## NbV3Mn4 [Pmmm, No. 47]
r²SCAN results
partial DOS of Nb 4d states at E_F per eV and Nb atom: 0.67
partial DOS of V 3d states at E_F per eV and V atom: 0.44
partial DOS of Mn 3d states at E_F per eV and Mn atom: 0.43

## Rb2Al2SnSi [P4mm, No. 99]
r²SCAN results
partial DOS of Al 3p states at E_F per eV and Al atom: 0.081
partial DOS of Sn 5s states at E_F per eV and Sn atom: 0.006
partial DOS of Sn 5p states at E_F per eV and Sn atom: 0.35
partial DOS of Si 3p states at E_F per eV and Si atom: 0.23

## TiPtAl [P6_3/mmc, No. 194]
r²SCAN results
partial DOS of Ti 3d states at E_F per eV and Ti atom: 0.89
partial DOS of Pt 5d states at E_F per eV and Pt atom: 0.19
partial DOS of Al 3p states at E_F per eV and Al atom: 0.23

## La4Ni3Bi8 [P-4m2, No. 115]
r2SCAN+rVV10 results
partial DOS of La 5d states at E_F per eV and La atom: 0.52
partial DOS of La 4f states at E_F per eV and La atom: 0.11
partial DOS of Ni 3d states at E_F per eV and Ni atom: 0.93
partial DOS of Bi 6s states at E_F per eV and Bi atom: 0.022
partial DOS of Bi 6p states at E_F per eV and Bi atom: 0.44

## LaMg2N2 [P-3m1, No. 164]
r²SCAN results
partial DOS of La 5d states at E_F per eV and La atom: 0.90
partial DOS of La 4f states at E_F per eV and La atom: 0.14
partial DOS of N 2p states at E_F per eV and N atom: 0.084

## Ti4ON3 [Pm-3m, No. 221]
r²SCAN results
partial DOS of Ti 3d states at E_F per eV and Ti atom: 0.81
partial DOS of O 2p states at E_F per eV and O atom: 0.095
partial DOS of N 2p states at E_F per eV and N atom: 0.11

## MnPd5Cu4 [P4/mmm, No. 123]
r²SCAN results
partial DOS of Mn 3d states at E_F per eV and Mn atom: 0.17
partial DOS of Pd 4d states at E_F per eV and Pd atom: 0.22
partial DOS of Cu 3d states at E_F per eV and Cu atom: 0.23

## Ca2PtGeSi2 [Fmmm]
r²SCAN results
partial DOS of Ca 3d states at E_F per eV and Ca atom: 0.25
partial DOS of Pt 5d states at E_F per eV and Pt atom: 0.21
partial DOS of Ge 4s states at E_F per eV and Ge atom: 0.007
partial DOS of Ge 4p states at E_F per eV and Ge atom: 0.38
partial DOS of Si 3p states at E_F per eV and Si atom: 0.32

## Sc2V3Si4 [P4_12_12, No. 92]
r²SCAN results
partial DOS of Sc 3d states at E_F per eV and Sc atom: 0.39
partial DOS of V 3d states at E_F per eV and V atom: 0.83
partial DOS of Si 3p states at E_F per eV and Si atom: 0.075

## La8Ni2Rh [C2/m, No. 12]
r²SCAN results
partial DOS of La 5d states at E_F per eV and La atom: 0.90
partial DOS of La 4f states at E_F per eV and La atom: 0.096
partial DOS of Rh 4d states at E_F per eV and Rh atom: 0.16
partial DOS of Ni 3d states at E_F per eV and Ni atom: 0.22

## Mg5Ni6Ga [Immm]
r²SCAN results
partial DOS of Ni 3d states at E_F per eV and Ni atom: 0.39
partial DOS of Ga 4s states at E_F per eV and Ga atom: 0.046
partial DOS of Ga 4p states at E_F per eV and Ga atom: 0.36

## CoPtGe2 [Pmc21]
r²SCAN results
partial DOS of Co 3d states at E_F per eV and Co atom: 0.31
partial DOS of Pt 5d states at E_F per eV and Pt atom: 0.086
partial DOS of Ge 4s states at E_F per eV and Ge atom: 0.020
partial DOS of Ge 4p states at E_F per eV and Ge atom: 0.10

## Nb3GaSi [Cmmm]
r²SCAN results
partial DOS of Nb 4d states at E_F per eV and Nb atom: 0.51
partial DOS of Ga 4s states at E_F per eV and Ga atom: 0.005
partial DOS of Ga 4p states at E_F per eV and Ga atom: 0.092
partial DOS of Si 3p states at E_F per eV and Si atom: 0.050

## Ag4Zn2Al [Cmmm, No. 65]
r²SCAN results
partial DOS of Ag 4d states at E_F per eV and Ag atom: 0.055
partial DOS of Zn 3d states at E_F per eV and Zn atom: 0.008
partial DOS of Al 3p states at E_F per eV and Al atom: 0.67

## La3Ru2B2N3 [I4/mmm]
r²SCAN results
partial DOS of La 5d states at E_F per eV and La atom: 0.18
partial DOS of La 4f states at E_F per eV and La atom: 0.025
partial DOS of Ru 4d states at E_F per eV and Ru atom: 1.01
partial DOS of B 2p states at E_F per eV and B atom: 0.18
partial DOS of N 2p states at E_F per eV and N atom: 0.054

## MnFe3 [Imm2]
r²SCAN results
partial DOS of Mn 3d states at E_F per eV and Mn atom: 0.31
partial DOS of Fe 3d states at E_F per eV and Fe atom: 0.57

## BaCoGe [P4/nmm, No. 129]
r2SCAN+rVV10 results
partial DOS of Ba 5d states at E_F per eV and Ba atom: 0.61
partial DOS of Co 3d states at E_F per eV and Co atom: 0.41
partial DOS of Ge 4s states at E_F per eV and Ge atom: 0.015
partial DOS of Ge 4p states at E_F per eV and Ge atom: 0.22

## Zr6CoNi [Amm2, No. 38]
r²SCAN results
partial DOS of Zr 4d states at E_F per eV and Zr atom: 0.93
partial DOS of Co 3d states at E_F per eV and Co atom: 0.49
partial DOS of Ni 3d states at E_F per eV and Ni atom: 0.34

## Sr2Mn2CuAs2O2 [I-4m2, No. 119]
r²SCAN results
partial DOS of Sr 4d states at E_F per eV and Sr atom: 0.052
partial DOS of Mn 3d states at E_F per eV and Mn atom: 0.17
partial DOS of Cu 3d states at E_F per eV and Cu atom: 0.099
partial DOS of As 4s states at E_F per eV and As atom: 0.006
partial DOS of As 4p states at E_F per eV and As atom: 0.25
partial DOS of O 2p states at E_F per eV and O atom: 0.065

## Sc3Se3S [I4132]
r²SCAN results
partial DOS of Sc 3d states at E_F per eV and Sc atom: 0.80
partial DOS of Se 4p states at E_F per eV and Se atom: 0.11
partial DOS of S 3p states at E_F per eV and S atom: 0.039

## Nb4Cr3Ru [Pmmm]
r²SCAN results
partial DOS of Nb 4d states at E_F per eV and Nb atom: 0.35
partial DOS of Cr 3d states at E_F per eV and Cr atom: 0.70
partial DOS of Ru 4d states at E_F per eV and Ru atom: 0.26

## La2NiPt4Ga3 [P-4m2, No. 115]
r²SCAN results
partial DOS of La 5d states at E_F per eV and La atom: 0.56
partial DOS of La 4f states at E_F per eV and La atom: 0.089
partial DOS of Ni 3d states at E_F per eV and Ni atom: 0.97
partial DOS of Pt 5d states at E_F per eV and Pt atom: 0.24
partial DOS of Ga 4s states at E_F per eV and Ga atom: 0.075
partial DOS of Ga 4p states at E_F per eV and Ga atom: 0.39

## ScPd8In2 [C2/m, No. 12]
r²SCAN results
partial DOS of Sc 3d states at E_F per eV and Sc atom: 0.46
partial DOS of Pd 4d states at E_F per eV and Pd atom: 0.28
partial DOS of In 5s states at E_F per eV and In atom: 0.097
partial DOS of In 5p states at E_F per eV and In atom: 0.39

## ZrCu3Ge2 [C2/m, No. 12]
r²SCAN results
partial DOS of Zr 4d states at E_F per eV and Zr atom: 0.63
partial DOS of Cu 3d states at E_F per eV and Cu atom: 0.076
partial DOS of Ge 4s states at E_F per eV and Ge atom: 0.015
partial DOS of Ge 4p states at E_F per eV and Ge atom: 0.20

## V2Co21B6 [Fm-3m]
r²SCAN results
partial DOS of V 3d states at E_F per eV and V atom: 0.66
partial DOS of Co 3d states at E_F per eV and Co atom: 0.76
partial DOS of B 2p states at E_F per eV and B atom: 0.18

## TiAgZn [P4/nmm, No. 129]
r²SCAN results
partial DOS of Ti 3d states at E_F per eV and Ti atom: 0.68
partial DOS of Ag 4d states at E_F per eV and Ag atom: 0.033
partial DOS of Zn 3d states at E_F per eV and Zn atom: 0.008

## Y4PtTe2Se [P2/m, No. 10]
r2SCAN+rVV10 results
partial DOS of Y 4d states at E_F per eV and Y atom: 0.76
partial DOS of Pt 5d states at E_F per eV and Pt atom: 0.091
partial DOS of Te 5s states at E_F per eV and Te atom: 0.006
partial DOS of Te 5p states at E_F per eV and Te atom: 0.10
partial DOS of Se 4p states at E_F per eV and Se atom: 0.048

## Al (aluminum) [I4/mmm, No. 139]
r²SCAN results
partial DOS of Al 3p states at E_F per eV and Al atom: 0.26

## PaHSeBr [R3m, No. 160]
r2SCAN+rVV10 results
partial DOS of Pa 6d states at E_F per eV and Pa atom: 0.087
partial DOS of Pa 5f states at E_F per eV and Pa atom: 1.58
partial DOS of H 1s states at E_F per eV and H atom: 0.00
partial DOS of Se 4p states at E_F per eV and Se atom: 0.048
partial DOS of Br 4p states at E_F per eV and Br atom: 0.026

## LaMgPt [Pnma, No. 62]
r²SCAN results
partial DOS of La 5d states at E_F per eV and La atom: 1.04
partial DOS of La 4f states at E_F per eV and La atom: 0.11
partial DOS of Pt 5d states at E_F per eV and Pt atom: 0.13

## Ti3Fe4Ge2Si2 [Immm, No. 71]
r²SCAN results
partial DOS of Ti 3d states at E_F per eV and Ti atom: 0.47
partial DOS of Fe 3d states at E_F per eV and Fe atom: 0.46
partial DOS of Ge 4s states at E_F per eV and Ge atom: 0.004
partial DOS of Ge 4p states at E_F per eV and Ge atom: 0.070
partial DOS of Si 3p states at E_F per eV and Si atom: 0.10

## BaIn4F12 [Im-3m]
r²SCAN results
partial DOS of Ba 5d states at E_F per eV and Ba atom: 0.014
partial DOS of In 5s states at E_F per eV and In atom: 0.28
partial DOS of In 5p states at E_F per eV and In atom: 0.045
partial DOS of F 2p states at E_F per eV and F atom: 0.026